First-principles data

| Compound | Symmetry | Theory | Result |
|---|---|---|---|
| hexagonal La2O3 | P-3m1 | DFT (r2SCAN) | volume of the conventional unit cell 81.90 Å³; number of formula units Z 1; volume per atom 16.38 Å³ |
| Ti5Fe6Ga | Cmmm | DFT (r2SCAN) | volume of the conventional unit cell (Z = 2) 298.3 Å³ |